DFT results

Compound, Space group, Case, Functional, Remark, Result
As3Mg2Sr2, C2/m, n-type conduction, r2SCAN + spin-orbit coupling, "The undoped crystal's own electrons and holes change the coefficient by 10 μV/K or more up to 10¹⁸ per cm³ at 600 K and up to 10¹⁹ at 900 K, and the second set's often at heavier doping and lower temperature too. Those values hang on the gap, and on giving electrons and holes the same relaxation time. r2SCAN usually makes a gap too narrow. HSE06 gives these bands a gap of 1.00 eV", thermopower at 600 K for a doping level of 1e+18 cm⁻³ -562 μV/K; thermopower at 600 K for a doping level of 1e+19 cm⁻³ -384 μV/K; thermopower at 600 K for a doping level of 1e+20 cm⁻³ -188 μV/K
Al2F9Sc, P-3m1, n-type conduction, HSE06 + spin-orbit coupling, "The electrons are so heavy that they may hop rather than move in bands, which the calculation assumes", thermopower at 600 K for a doping level of 1e+18 cm⁻³ -902 μV/K; thermopower at 600 K for a doping level of 1e+19 cm⁻³ -704 μV/K; thermopower at 600 K for a doping level of 1e+20 cm⁻³ -506 μV/K; thermopower at 600 K for a doping level of 1e+21 cm⁻³ -306 μV/K
Ca4Cu3P5Zn2, P63/mmc, n-type conduction, HSE06 + spin-orbit coupling, -, thermopower at 600 K for a doping level of 1e+18 cm⁻³ -440 μV/K; thermopower at 600 K for a doping level of 1e+19 cm⁻³ -474 μV/K; thermopower at 600 K for a doping level of 1e+20 cm⁻³ -284 μV/K; thermopower at 600 K for a doping level of 1e+21 cm⁻³ -120 μV/K
BeCu2SnTe4, I-4, n-type conduction, HSE06 + spin-orbit coupling, -, thermopower at 600 K for a doping level of 1e+18 cm⁻³ -510 μV/K; thermopower at 600 K for a doping level of 1e+19 cm⁻³ -329 μV/K; thermopower at 600 K for a doping level of 1e+20 cm⁻³ -155 μV/K; thermopower at 600 K for a doping level of 1e+21 cm⁻³ -57 μV/K
P-gold(I) bromide, -, n-type conduction, r2SCAN + spin-orbit coupling, -, thermopower at 600 K for a doping level of 1e+18 cm⁻³ -601 μV/K; thermopower at 600 K for a doping level of 1e+19 cm⁻³ -406 μV/K; thermopower at 600 K for a doping level of 1e+20 cm⁻³ -239 μV/K; thermopower at 600 K for a doping level of 1e+21 cm⁻³ -126 μV/K
Ba6S8Zr, Fm-3m, n-type conduction, HSE06 + spin-orbit coupling, -, thermopower at 600 K for a doping level of 1e+18 cm⁻³ -635 μV/K; thermopower at 600 K for a doping level of 1e+19 cm⁻³ -437 μV/K; thermopower at 600 K for a doping level of 1e+20 cm⁻³ -244 μV/K; thermopower at 600 K for a doping level of 1e+21 cm⁻³ -85 μV/K
Ca2CuMg2P3, P63/mmc, hole carriers, r2SCAN + spin-orbit coupling, "The undoped crystal's own electrons and holes change the coefficient by 10 μV/K or more up to 10¹⁹ per cm³ at 900 K, and the second set's often at heavier doping and lower temperature too. Those values hang on the gap, and on giving electrons and holes the same relaxation time. r2SCAN usually makes a gap too narrow. HSE06 gives these bands a gap of 1.15 eV", thermopower at 600 K for a doping level of 1e+18 cm⁻³ 561 μV/K; thermopower at 600 K for a doping level of 1e+19 cm⁻³ 371 μV/K; thermopower at 600 K for a doping level of 1e+20 cm⁻³ 178 μV/K; thermopower at 600 K for a doping level of 1e+21 cm⁻³ 30 μV/K
BiS3Sb, Pnma, n-type conduction, HSE06 + spin-orbit coupling, -, thermopower at 600 K for a doping level of 1e+18 cm⁻³ -559 μV/K; thermopower at 600 K for a doping level of 1e+19 cm⁻³ -362 μV/K; thermopower at 600 K for a doping level of 1e+20 cm⁻³ -174 μV/K; thermopower at 600 K for a doping level of 1e+21 cm⁻³ -26 μV/K
Ag2Mo2O7, P-1, electrons, r2SCAN + spin-orbit coupling, -, thermopower at 600 K for a doping level of 1e+18 cm⁻³ -746 μV/K; thermopower at 600 K for a doping level of 1e+19 cm⁻³ -547 μV/K; thermopower at 600 K for a doping level of 1e+20 cm⁻³ -350 μV/K; thermopower at 600 K for a doping level of 1e+21 cm⁻³ -161 μV/K
Ga2MoO6, P42/mnm, n-type conduction, HSE06 + spin-orbit coupling, -, thermopower at 600 K for a doping level of 1e+18 cm⁻³ -561 μV/K; thermopower at 600 K for a doping level of 1e+19 cm⁻³ -364 μV/K; thermopower at 600 K for a doping level of 1e+20 cm⁻³ -179 μV/K; thermopower at 600 K for a doping level of 1e+21 cm⁻³ -59 μV/K
CaMgSi, Pnma, holes, r2SCAN + spin-orbit coupling, "The undoped crystal's own electrons and holes change the coefficient by 10 μV/K or more up to 10¹⁸ per cm³ at 300 K, up to 10¹⁹ at 600 K and up to 10²⁰ at 900 K, and the second set's often at heavier doping and lower temperature too. Those values, of which some even have their sign reversed, hang on the gap, and on giving electrons and holes the same relaxation time. r2SCAN usually makes a gap too narrow. HSE06 gives these bands a gap of 0.29 eV", thermopower at 600 K for a doping level of 1e+18 cm⁻³ -13 μV/K; thermopower at 600 K for a doping level of 1e+19 cm⁻³ 79 μV/K; thermopower at 600 K for a doping level of 1e+20 cm⁻³ 150 μV/K; thermopower at 600 K for a doping level of 1e+21 cm⁻³ 69 μV/K
Ba4VN4, P-1, holes, HSE06 + spin-orbit coupling, -, thermopower at 600 K for a doping level of 1e+18 cm⁻³ 22 μV/K; thermopower at 600 K for a doping level of 1e+19 cm⁻³ 250 μV/K; thermopower at 600 K for a doping level of 1e+20 cm⁻³ 245 μV/K; thermopower at 600 K for a doping level of 1e+21 cm⁻³ 62 μV/K
Ca(HSeO3)2·H2O, P-1, electrons, HSE06 + spin-orbit coupling, -, thermopower at 600 K for a doping level of 1e+18 cm⁻³ -668 μV/K; thermopower at 600 K for a doping level of 1e+19 cm⁻³ -470 μV/K; thermopower at 600 K for a doping level of 1e+20 cm⁻³ -273 μV/K; thermopower at 600 K for a doping level of 1e+21 cm⁻³ -93 μV/K
Ca4Fe3H22Mg4, P-43m, n-type conduction, HSE06 + spin-orbit coupling, -, thermopower at 600 K for a doping level of 1e+18 cm⁻³ -679 μV/K; thermopower at 600 K for a doping level of 1e+19 cm⁻³ -482 μV/K; thermopower at 600 K for a doping level of 1e+20 cm⁻³ -292 μV/K; thermopower at 600 K for a doping level of 1e+21 cm⁻³ -130 μV/K
Ba3Hf2O5S2, I4/mmm, n-type conduction, r2SCAN + spin-orbit coupling, -, thermopower at 600 K for a doping level of 1e+18 cm⁻³ -626 μV/K; thermopower at 600 K for a doping level of 1e+19 cm⁻³ -428 μV/K; thermopower at 600 K for a doping level of 1e+20 cm⁻³ -234 μV/K; thermopower at 600 K for a doping level of 1e+21 cm⁻³ -82 μV/K
AlCa2O6Sb, P21/c, n-type conduction, r2SCAN + spin-orbit coupling, -, thermopower at 600 K for a doping level of 1e+18 cm⁻³ -501 μV/K; thermopower at 600 K for a doping level of 1e+19 cm⁻³ -305 μV/K; thermopower at 600 K for a doping level of 1e+20 cm⁻³ -130 μV/K
Au2P4Sr, Fddd, hole carriers, r2SCAN + spin-orbit coupling, "The undoped crystal's own electrons and holes change the coefficient by 10 μV/K or more up to 10¹⁸ per cm³ at 300 K, up to 10¹⁹ at 600 K and up to 10²⁰ at 900 K, and the second set's often at heavier doping and lower temperature too. Those values hang on the gap, and on giving electrons and holes the same relaxation time. r2SCAN usually makes a gap too narrow. HSE06 gives these bands a gap of 0.45 eV", thermopower at 600 K for a doping level of 1e+18 cm⁻³ 87 μV/K; thermopower at 600 K for a doping level of 1e+19 cm⁻³ 184 μV/K; thermopower at 600 K for a doping level of 1e+20 cm⁻³ 180 μV/K; thermopower at 600 K for a doping level of 1e+21 cm⁻³ 34 μV/K
wurtzite CuI, P63mc, electrons, r2SCAN + spin-orbit coupling, -, thermopower at 600 K for a doping level of 1e+18 cm⁻³ -368 μV/K; thermopower at 600 K for a doping level of 1e+19 cm⁻³ -182 μV/K; thermopower at 600 K for a doping level of 1e+20 cm⁻³ -58 μV/K
KSn2Cl5, I4/mcm, holes, r2SCAN + spin-orbit coupling, -, thermopower at 600 K for a doping level of 1e+18 cm⁻³ 718 μV/K; thermopower at 600 K for a doping level of 1e+19 cm⁻³ 520 μV/K; thermopower at 600 K for a doping level of 1e+20 cm⁻³ 322 μV/K; thermopower at 600 K for a doping level of 1e+21 cm⁻³ 128 μV/K
Ba8Bi4H2O, I4/mmm, n-type conduction, r2SCAN + spin-orbit coupling, "The undoped crystal's own electrons and holes change the coefficient by 10 μV/K or more up to 10¹⁸ per cm³ at 600 K and up to 10¹⁹ at 900 K, and the second set's often at heavier doping and lower temperature too. Those values, of which some even have their sign reversed, hang on the gap, and on giving electrons and holes the same relaxation time. r2SCAN usually makes a gap too narrow", thermopower at 600 K for a doping level of 1e+18 cm⁻³ -235 μV/K; thermopower at 600 K for a doping level of 1e+19 cm⁻³ -298 μV/K; thermopower at 600 K for a doping level of 1e+20 cm⁻³ -159 μV/K; thermopower at 600 K for a doping level of 1e+21 cm⁻³ -76 μV/K
Na2P2S6, P21/m, hole carriers, HSE06 + spin-orbit coupling, -, thermopower at 600 K for a doping level of 1e+18 cm⁻³ 766 μV/K; thermopower at 600 K for a doping level of 1e+19 cm⁻³ 568 μV/K; thermopower at 600 K for a doping level of 1e+20 cm⁻³ 370 μV/K; thermopower at 600 K for a doping level of 1e+21 cm⁻³ 176 μV/K
α-P3N5, C2/c, holes, r2SCAN + spin-orbit coupling, -, thermopower at 600 K for a doping level of 1e+18 cm⁻³ 599 μV/K; thermopower at 600 K for a doping level of 1e+19 cm⁻³ 402 μV/K; thermopower at 600 K for a doping level of 1e+20 cm⁻³ 215 μV/K
Mg6O8Si, Fm-3m, hole carriers, r2SCAN + spin-orbit coupling, -, thermopower at 600 K for a doping level of 1e+18 cm⁻³ 862 μV/K; thermopower at 600 K for a doping level of 1e+19 cm⁻³ 664 μV/K; thermopower at 600 K for a doping level of 1e+20 cm⁻³ 465 μV/K; thermopower at 600 K for a doping level of 1e+21 cm⁻³ 266 μV/K
LaNb2O7Rb, Imma, hole carriers, HSE06 + spin-orbit coupling, "The holes are so heavy that they may hop rather than move in bands, which the calculation assumes", thermopower at 600 K for a doping level of 1e+18 cm⁻³ 802 μV/K; thermopower at 600 K for a doping level of 1e+19 cm⁻³ 604 μV/K; thermopower at 600 K for a doping level of 1e+20 cm⁻³ 406 μV/K; thermopower at 600 K for a doping level of 1e+21 cm⁻³ 212 μV/K
X2-Y2SiO5, C2/c, electrons, r2SCAN + spin-orbit coupling, -, thermopower at 600 K for a doping level of 1e+18 cm⁻³ -520 μV/K; thermopower at 600 K for a doping level of 1e+19 cm⁻³ -324 μV/K; thermopower at 600 K for a doping level of 1e+20 cm⁻³ -144 μV/K
AgP15, P-1, electrons, HSE06 + spin-orbit coupling, -, thermopower at 600 K for a doping level of 1e+18 cm⁻³ -642 μV/K; thermopower at 600 K for a doping level of 1e+19 cm⁻³ -444 μV/K; thermopower at 600 K for a doping level of 1e+20 cm⁻³ -258 μV/K; thermopower at 600 K for a doping level of 1e+21 cm⁻³ -103 μV/K
BaGeSr, Pnma, hole carriers, r2SCAN + spin-orbit coupling, "The undoped crystal's own electrons and holes change the coefficient by 10 μV/K or more up to 10¹⁸ per cm³ at 300 K, up to 10¹⁹ at 600 K and up to 10²⁰ at 900 K, and the second set's often at heavier doping and lower temperature too. Those values, of which some even have their sign reversed, hang on the gap, and on giving electrons and holes the same relaxation time. r2SCAN usually makes a gap too narrow. HSE06 gives these bands a gap of 0.36 eV", thermopower at 600 K for a doping level of 1e+18 cm⁻³ 22 μV/K; thermopower at 600 K for a doping level of 1e+19 cm⁻³ 228 μV/K; thermopower at 600 K for a doping level of 1e+20 cm⁻³ 126 μV/K
PdSe3Si, C2/m, n-type conduction, HSE06 + spin-orbit coupling, -, thermopower at 600 K for a doping level of 1e+18 cm⁻³ -569 μV/K; thermopower at 600 K for a doping level of 1e+19 cm⁻³ -373 μV/K; thermopower at 600 K for a doping level of 1e+20 cm⁻³ -192 μV/K; thermopower at 600 K for a doping level of 1e+21 cm⁻³ -77 μV/K
ZnSnAsP, I212121, electrons, HSE06 + spin-orbit coupling, -, thermopower at 600 K for a doping level of 1e+18 cm⁻³ -276 μV/K; thermopower at 600 K for a doping level of 1e+19 cm⁻³ -128 μV/K; thermopower at 600 K for a doping level of 1e+20 cm⁻³ -130 μV/K
GaS3Si, P-31m, hole carriers, HSE06 + spin-orbit coupling, -, thermopower at 600 K for a doping level of 1e+18 cm⁻³ 731 μV/K; thermopower at 600 K for a doping level of 1e+19 cm⁻³ 533 μV/K; thermopower at 600 K for a doping level of 1e+20 cm⁻³ 334 μV/K; thermopower at 600 K for a doping level of 1e+21 cm⁻³ 135 μV/K
neodymium ditelluride (NdTe2), P4/nmm, n-type conduction, r2SCAN + spin-orbit coupling, "The undoped crystal's own electrons and holes change the coefficient by 10 μV/K or more up to 10²⁰ per cm³ at 300 K, up to 10²¹ at 600 K and up to 10²¹ at 900 K, and the second set's often at heavier doping and lower temperature too. Those values, of which some even have their sign reversed, hang on the overlap, and on giving electrons and holes the same relaxation time. r2SCAN can close a real gap", thermopower at 600 K for a doping level of 1e+18 cm⁻³ 1 μV/K; thermopower at 600 K for a doping level of 1e+19 cm⁻³ 1 μV/K; thermopower at 600 K for a doping level of 1e+20 cm⁻³ 2 μV/K; thermopower at 600 K for a doping level of 1e+21 cm⁻³ 0 μV/K
Ag2O4SiZn, Pc, hole carriers, r2SCAN + spin-orbit coupling, "The undoped crystal's own electrons and holes change the coefficient by 10 μV/K or more up to 10¹⁹ per cm³ at 900 K, and the second set's often at heavier doping and lower temperature too. Those values, of which some even have their sign reversed, hang on the gap, and on giving electrons and holes the same relaxation time. r2SCAN usually makes a gap too narrow. HSE06 gives these bands a gap of 2.18 eV; The holes are so heavy that they may hop rather than move in bands, which the calculation assumes", thermopower at 600 K for a doping level of 1e+18 cm⁻³ 818 μV/K; thermopower at 600 K for a doping level of 1e+19 cm⁻³ 626 μV/K; thermopower at 600 K for a doping level of 1e+20 cm⁻³ 428 μV/K; thermopower at 600 K for a doping level of 1e+21 cm⁻³ 230 μV/K